DFT results

Crystal  Symmetry  Method  Result
CsKMgH4  Cmcm  r2SCAN + spin-orbit coupling  valence-band spin splitting 0.00 meV; linear spin-splitting coefficient for holes 0.00 eV Å; spin splitting of the conduction band 0.00 meV; linear spin-splitting coefficient of the conduction band 0.00 eV Å
Rb3Ag2Cl5  Immm  r2SCAN + spin-orbit coupling  valence-band spin splitting 0.00 meV; linear spin-splitting coefficient for holes 0.00 eV Å; spin splitting of the conduction band 0.00 meV; linear spin-splitting coefficient of the conduction band 0.00 eV Å
TlAlW2O8  P-3m1  r2SCAN + spin-orbit coupling  valence-band spin splitting 0.00 meV; linear spin-splitting coefficient for holes 0.00 eV Å; spin splitting of the conduction band 0.00 meV; linear spin-splitting coefficient of the conduction band 0.00 eV Å
Ba6N2Te3  R-3c  r2SCAN + spin-orbit coupling  valence-band spin splitting 0.00 meV; linear spin-splitting coefficient for holes 0.00 eV Å; spin splitting of the conduction band 0.00 meV; linear spin-splitting coefficient of the conduction band 0.00 eV Å
Ca3CdF8  Pm-3m  r2SCAN + spin-orbit coupling  valence-band spin splitting 0.00 meV; linear spin-splitting coefficient for holes 0.00 eV Å; spin splitting of the conduction band 0.00 meV; linear spin-splitting coefficient of the conduction band 0.00 eV Å
Ca2AsP  R3m  r2SCAN + spin-orbit coupling  valence-band spin splitting 0.00 meV; spin splitting of the conduction band 0.00 meV
Rb2AgRhCl6  Fm-3m  r2SCAN + spin-orbit coupling  valence-band spin splitting 0.00 meV; linear spin-splitting coefficient for holes 0.00 eV Å; spin splitting of the conduction band 0.00 meV; linear spin-splitting coefficient of the conduction band 0.00 eV Å
AlAsS4  P-42c  r2SCAN + spin-orbit coupling  valence-band spin splitting 0.00 meV; spin splitting of the conduction band 0.00 meV